[DFT-r2SCAN] indium aluminum oxide (In3AlO6) (R-3, No. 148), at a temperature of 300 K: κL = 13 W/m·K, lattice thermal conductivity without isotope scattering = 13 W/m·K, phonon thermal conductivity κph in grains of size 100 nm = 6.0 W/m·K, lattice component of thermal diffusivity = 4.8 mm²/s, heat capacity at constant volume (Cv) = 2.67 MJ/(m³ K), heat-capacity-weighted relative anharmonic linewidth (% of phonon frequency) = 1.7
[DFT-r2SCAN] NiGe3P4 (I-42m, No. 121), at a temperature of 300 K: κL = 50 W/m·K, lattice thermal conductivity without isotope scattering = 56 W/m·K, phonon thermal conductivity κph in grains of size 100 nm = 16 W/m·K, lattice component of thermal diffusivity = 26 mm²/s, heat capacity at constant volume (Cv) = 1.91 MJ/(m³ K), heat-capacity-weighted relative anharmonic linewidth (% of phonon frequency) = 0.50